DFT results

We ran r²SCAN on Ga$_{3}$CoBa in Pm$\bar{3}$m, No. 221 and found that its absorptive part of the interband relative permittivity at 3 eV is 21 and its absorptive part of the interband relative permittivity at 5 eV is 5.3.

When Ag$_{2}$YbGd in Fm$\bar{3}$m, No. 225 is calculated with r²SCAN, the absorptive part of the interband relative permittivity at 3 eV is 5.2 and the absorptive part of the interband relative permittivity at 5 eV is 6.5.

We ran r²SCAN on SnNi$_{2}$Mg$_{2}$ in C2/c, No. 15 and found that its absorptive part of the interband relative permittivity at 0.5 eV is 41, its absorptive part of the interband relative permittivity at 0.75 eV is 48, its absorptive part of the interband relative permittivity at 1 eV is 37, its absorptive part of the interband relative permittivity at 1.25 eV is 32, its absorptive part of the interband relative permittivity at 1.5 eV is 24 and its absorptive part of the interband relative permittivity at 2 eV is 20.

When Fe2NiCu in P4mm is calculated with r²SCAN, the absorptive part of the interband relative permittivity at 0.5 eV is 55, the absorptive part of the interband relative permittivity at 0.75 eV is 37, the absorptive part of the interband relative permittivity at 1 eV is 30, the absorptive part of the interband relative permittivity at 1.25 eV is 23, the absorptive part of the interband relative permittivity at 1.5 eV is 28 and the absorptive part of the interband relative permittivity at 2 eV is 19.

We ran r²SCAN on Y3MgIr8 in R3m and found that its absorptive part of the interband relative permittivity at 0.5 eV is 81, its absorptive part of the interband relative permittivity at 0.75 eV is 77, its absorptive part of the interband relative permittivity at 1 eV is 59, its absorptive part of the interband relative permittivity at 1.25 eV is 50, its absorptive part of the interband relative permittivity at 1.5 eV is 43 and its absorptive part of the interband relative permittivity at 2 eV is 38.

When CaAu4Ga4 in P42/nmc is calculated with r²SCAN, the absorptive part of the interband relative permittivity at 3 eV is 11 and the absorptive part of the interband relative permittivity at 5 eV is 4.4.

When Bi$_{2}$SnAs$_{3}$ in I4/mmm, No. 139 is calculated with r²SCAN+rVV10, the absorptive part of the interband relative permittivity at 0.5 eV is 238, the absorptive part of the interband relative permittivity at 0.75 eV is 173, the absorptive part of the interband relative permittivity at 1 eV is 123, the absorptive part of the interband relative permittivity at 1.25 eV is 94, the absorptive part of the interband relative permittivity at 1.5 eV is 62 and the absorptive part of the interband relative permittivity at 2 eV is 22.

When Zn$_{11}$PdSr in C2/m, No. 12 is calculated with r²SCAN, the absorptive part of the interband relative permittivity at 0.5 eV is 132, the absorptive part of the interband relative permittivity at 0.75 eV is 77, the absorptive part of the interband relative permittivity at 1 eV is 42, the absorptive part of the interband relative permittivity at 1.25 eV is 32, the absorptive part of the interband relative permittivity at 1.5 eV is 26 and the absorptive part of the interband relative permittivity at 2 eV is 19.